Calculated properties

formula; space group; system; functional; remark; εs
K2PbO3; #193; -; r²SCAN; -; 11.0
InF3; #167; under biaxial strain of -0.75% in the (0001) plane; GGA-PBEsol; -; 6.5
AgZn2GaSe4; I-42m; -; r²SCANh; -; 9.5
SrAgInF6; P42nm; -; r²SCAN; has imaginary modes; 7.7